{"formula": "lanthanum yttrium copper oxide LaYCu2O4", "sg": "No. 164", "xc": "DFT (LDA)", "volume of the conventional unit cell (8 atoms) [Å³]": 128.0, "volume per atom [Å³]": 15.99}
{"formula": "TaB", "sg": "Cmcm", "xc": "TM", "volume of the conventional unit cell (Z = 4) [Å³]": 89.28}
{"formula": "magnesium zinc sulfide MgZn2S3", "sg": "No. 25", "xc": "DFT-PBE", "volume of the conventional unit cell [Å³]": 253.5, "number of atoms in the cell": 12}
{"formula": "LiAgPS3", "sg": "No. 162", "xc": "r²SCAN+D4", "volume of the conventional unit cell (Z = 2) [Å³]": 222.0, "volume per atom [Å³]": 18.50}
{"formula": "NaPdPCl6", "sg": "P1", "xc": "r²SCAN+rVV10", "volume of the conventional unit cell [Å³]": 230.1, "number of formula units Z": 1}
{"formula": "NiAu6", "sg": "R-3m", "xc": "DFT (r2SCAN)", "volume of the conventional unit cell (hexagonal axes, 21 atoms) [Å³]": 350.9, "volume per atom [Å³]": 16.71}
{"formula": "Gd3Pd6Ni2Ga", "sg": "P63/mmc", "xc": "PBE+U", "volume of the conventional unit cell (Z = 2) [Å³]": 428.9}
{"formula": "BeSc2CO2", "sg": "No. 186", "xc": "DFT (r2SCAN)", "volume of the conventional unit cell [Å³]": 127.0, "number of formula units Z": 2}
{"formula": "Ag-Hg-Al compound Ag2HgAl2", "sg": "No. 139", "xc": "r²SCAN+rVV10", "volume of the conventional unit cell [Å³]": 174.6, "number of atoms in the cell": 10}
{"formula": "BeHg3SeTe3", "sg": "No. 38", "xc": "DFT-PBEsol", "volume of the conventional unit cell (Z = 2) [Å³]": 475.9, "volume per atom [Å³]": 29.74}
{"formula": "scandium lead tantalum oxide ScPb2TaO6", "sg": "No. 87", "xc": "MACE-MPA-0+D3(BJ) (machine-learned potential)", "volume of the conventional unit cell (20 atoms) [Å³]": 270.0}
{"formula": "heazlewoodite (nickel subsulfide)", "xc": "r²SCAN+D4", "volume of the conventional unit cell (hexagonal axes) [Å³]": 195.2, "number of atoms in the cell": 15}
{"formula": "Ca-Rh compound Ca3Rh", "sg": "No. 12", "xc": "vdW-DF-cx", "volume of the conventional unit cell (16 atoms) [Å³]": 520.2}
{"formula": "strontium tantalum nitride SrTaN2", "sg": "No. 166", "xc": "BEEF-vdW", "volume of the conventional unit cell (hexagonal axes, Z = 3) [Å³]": 161.6, "volume per atom [Å³]": 13.46}
{"formula": "Sc4BN5", "sg": "No. 166", "xc": "MACE-MPA-0 (machine-learned potential)", "volume of the conventional unit cell (hexagonal axes) [Å³]": 313.3, "number of formula units Z": 3, "volume per atom [Å³]": 10.44}
{"formula": "dinickel nitride", "sg": "No. 123", "xc": "DFT (r2SCAN)", "volume of the conventional unit cell (3 atoms) [Å³]": 27.99, "volume per atom [Å³]": 9.330}
{"formula": "W2OsTe4", "sg": "P-1", "xc": "DFT-PBEsol", "volume of the conventional unit cell (14 atoms) [Å³]": 346.6}
{"formula": "ScRuPtAl", "sg": "Pmmm", "xc": "DFT (r2SCAN)", "volume of the conventional unit cell [Å³]": 60.64, "number of formula units Z": 1}
{"formula": "zinc-blende SiGe", "xc": "optB86b-vdW", "volume of the conventional unit cell [Å³]": 175.6, "number of formula units Z": 4}
{"formula": "CrSeCl", "sg": "No. 59", "xc": "DFT (r2SCAN)", "volume of the conventional unit cell [Å³]": 135.5, "number of atoms in the cell": 6}
{"formula": "SnGe11", "sg": "P3m1", "xc": "GFN1-xTB (tight binding)", "volume of the conventional unit cell [Å³]": 298.9, "number of formula units Z": 1, "volume per atom [Å³]": 24.91}
{"formula": "Sr-Au-Sn compound SrAuSn", "sg": "No. 63", "xc": "DFT-PBEsol", "volume of the conventional unit cell [Å³]": 316.4, "number of atoms in the cell": 12}
{"formula": "Fe-Co-Ni compound Fe3Co2Ni", "sg": "No. 123", "xc": "MEAM (force field)", "volume of the conventional unit cell [Å³]": 69.66, "number of atoms in the cell": 6}
{"formula": "α-quartz germanium dioxide", "xc": "DFT (LDA)", "volume of the conventional unit cell (9 atoms) [Å³]": 115.0}